First-principles data

Q: What does r2SCAN+U give for ZnCoF4 (C2/c)?
A: The computed smallest valence-to-conduction band separation at the same k-point is 3.99 eV.

Task: estimate the DFT-HSE06 result for rhombohedral MgSc$_2$ZrO$_6$ (R3).
Answer: computed smallest valence-to-conduction band separation at the same k-point 6.30 eV

Task: estimate the DFT-HSE06 result for rhombohedral TlCeIn$_2$Br$_6$ (R3).
Answer: computed smallest valence-to-conduction band separation at the same k-point 3.96 eV

Q: What does DFT-HSE06 give for orthorhombic SrTbCuTe$_3$ (Cmcm) (remark: 4f levels left out)?
A: The computed smallest valence-to-conduction band separation at the same k-point is 1.46 eV, the computed SOC-corrected band gap is 0.94 eV and the computed E$_g$^dir (with SOC) is 1.28 eV.